Computed values

formula; symmetry; system; method; result
ordered Cd0.2Zn0.8Te0.8S0.2; Imm2; H interstitial, at the chemical potential limit most favorable to the defect; r²SCAN+rVV10 with HSE06 band edges; "defect formation energy of the +1 charge state for EF at the valence band edge 1.03 eV; defect formation energy of the -1 charge state for EF at the valence band edge 3.16 eV"
(10-11) zinc metagermanate ilmenite surface; -; film 16.5 angstroms in thickness; SevenNet-l3i5 (machine-learned potential); surface formation energy 1.2 J/m^2
BaSbF7; P-1; -; r2SCAN meta-GGA; "nearest-neighbour Sb–F distance 1.89 angstrom; nearest-neighbour Ba–F distance 2.54 angstrom"
AgGaSiSe4; I-4; -; r²SCAN+rVV10 and r²SCAN; "position of the strongest infrared absorption band 399 cm^-1; intensity of the strongest IR band 701 km/mol; total integrated IR intensity 1676 km/mol; maximum polar-mode LO frequency ωLO 434 cm^-1"